First-principles data

With r²SCAN, we obtain for ZrMnFePd₅ (I4mm) (remark: the magnetic order is undecided) a total magnetic moment of 0.7 μB per formula unit. Calculations on Cu₂ZnS₆ (Pnnm) with r2SCAN+rVV10 yield a total magnetic moment of 0.00 μB per formula unit. Calculations on Rb₂Pb₂S₃ (I2₁3) with r2SCAN+rVV10 yield a total magnetic moment of 0.00 μB per formula unit. Calculations on TmZnSn₂ (P4/nmm) with r²SCAN (remark: other calculations of this phase find no net moment) yield a total magnetic moment of 1.50 μB per formula unit. With r²SCAN, we obtain for Mg2PtCd2 (Pn-3m) a total magnetic moment of 0.00 μB per formula unit. Calculations on Na₃SmCl₆ (R3) with r²SCAN (remark: 4f moments left out) yield a total magnetic moment of 0.00 μB per formula unit. Calculations on Ba₇B₁₆O₃₁ (C2) with r²SCAN yield a total magnetic moment of 0.00 μB per formula unit. Calculations on Al₃CrO₆ (R32) with r2SCAN+U yield a total magnetic moment of 0.00 μB per formula unit.